Sr2RhPd4Sb3 in P-4m2 was studied in r2SCAN, where its interband ε2 (3 eV) equals 7.5 and its interband ε2 (5 eV) equals 5.9.

Hole transport in Hf3GeO8 in I-42m was studied in r2SCAN+SOC, where its Seebeck coefficient at 900 K (doping 1e+18 per cm³) equals 855 μV/K, its Seebeck coefficient at 900 K (doping 1e+19 per cm³) equals 657 μV/K, its Seebeck coefficient at 900 K (doping 1e+20 per cm³) equals 459 μV/K and its Seebeck coefficient at 900 K (doping 1e+21 per cm³) equals 263 μV/K.

Ga2AlInAs3Sb in Cm (+2% biaxial strain in the (100) plane, other dimensions held) was studied in PBEsol, where its lowest optical phonon at the zone centre (negative if imaginary) equals 62.75 cm⁻¹.

LaTiIr2Ga in I-4m2 was studied in PBEsol, where its lowest optical phonon at the zone centre (negative if imaginary) equals 84.52 cm⁻¹, its resistivity from phonons at 300 K (in the basal plane) equals 53.31 μΩ cm, its resistivity from phonons at 300 K (along c) equals 124.8 μΩ cm, its electron-phonon coupling constant λ equals 0.646 and its electrons' mean free path at 300 K equals 2.390 nm.

Within r2SCAN, ScAg2Au in Pmmn is found to have a mean Bader charge (Sc) of 1.66 e, a mean Bader charge (Ag) of -0.32 e and a mean Bader charge (Au) of -1.02 e.

Within r2SCAN, ZrFeGa in Imma is found to have a formation energy of -0.41 eV/atom.

Within the study of doping limits (r2SCAN+rVV10, against HSE06's band edges), Cu2CdSnTe4 in I-42m is found to have a n-type doping limit below the conduction-band bottom of 0.30 eV and a p-type doping limit above the valence-band top of -0.07 eV.

YPtSn in P-62m was studied in PBEsol+SOC, where its resistivity rise at 300 K equals 0.35 % per K, its resistivity at 77 K equals 6.8 μΩ cm, its resistivity of 8nm wire along best of three axes at 300 K equals 29 μΩ cm, its current weighted mean free path at 300 K equals 10 nm, its Drude lifetime at 300 K equals 19 fs and its electronic thermal conductivity by Wiedemann Franz at 300 K equals 22 W/(m K).